Computed values

crystal; symmetry; system; method; remark; result
Mg2PtIrO8; Cmmm; -; DFT (r2SCAN); -; "C44 58.7 GPa; C55 110 GPa; C66 21.9 GPa"
La₃CoInS₇; P6₃; temp. 300 K; DFT (r2SCAN); -; "Λ_median of heat-carrying phonons 30 nm; median vg (heat carriers) 2.2 km/s; median heat-carrier lifetime 12 ps"
CsNdCr₂O₈; P2/c; -; DFT (r2SCAN); -; "mh* along c 4.7 m_e; hole effective mass along a* 39 m_e; b-axis hole mass mh,b 44 m_e"
silicon diselenide; P2₁/c; silicon antisite on the selenium site, at (0.16, 0.03, 0.2) on a 4e lattice site; hybrid DFT (HSE06); -; "(1−/2−) charge transition level above the VBM 2.62 eV; (1−/2−) charge transition level below the CBM 0.46 eV"
Be₂Zn₂STe₃; Pmm2; at 1 GPa; MACE-MPA-0 (machine-learned potential); -; V/N 23.5 Å³ per atom
ScVFe₄; F-43m; -; DFT (r2SCAN); -; "450 nm reflectance 55 %; 550 nm reflectance 60 %; 633 nm reflectance 65 %; 650 nm reflectance 67 %"
V2Sn2S5Se3; Cm; sheet, 1 layer; HSE06+D3(BJ); doubtful: the cells may be in different spin or electronic states, so their differences needn't come from the stated change; maximum site-projected spin moment 1.327 μB
amorphous Hf–La–Sc–O (28.2 at.% Hf, 3.1 at.% La, 3.1 at.% Sc and 65.6 at.% O); -; -; r²SCAN+rVV10; a learned potential made the glass; "dens. 8.919 g/cc; modulus of elasticity 142.216 GPa; mean cationic coordination number ⟨CN⟩ 6.554; average bond length d_avg 2.149 Å; energy of formation from the elements -3.759 eV per atom"